formula	space group	system	method	remark	cleavage energy Ecl [J/m²]
Sb2Se2Te	R3m	sheet, 3 layers	PBE+D3(BJ)	-	0.50
TiSnS2Se2	Pm	sheet, 3 layers	PBE+D3(BJ)	doubtful	0.38
SnO	Pmn21	sheet, N = 4 layers	PBEsol+D3	-	0.56
trigonal SbI3	-	sheet, layer count 1	PBE+D3(BJ)	-	0.21
AgP2BiSe6	R-3	sheet, layer count 1	r²SCAN+rVV10	-	0.27
TaWS4	Pm	sheet, 2 layers	rev-vdW-DF2	-	0.45
W3S5Te	Cm	sheet, layer count 1	PET-OMat-S+D3(BJ) (machine-learned potential)	-	0.51
Hf3Zr2S9Se	Cm	sheet, 2 layers	PET-OMat-S+D3(BJ) (machine-learned potential)	-	0.42
NiTe	R-3m	sheet, 2 layers	PBE+D3(BJ)	-	0.86
2H-SnS2	P-3m1	sheet, N = 2 layers	PBE+D3(BJ)	-	0.34
In3GaSe4	P21/m	sheet, N = 2 layers	PET-OMat-S+D3(BJ) (machine-learned potential)	-	0.30
Sb2Se3	Pnma	sheet, 2 layers	DFT (LDA)	-	0.37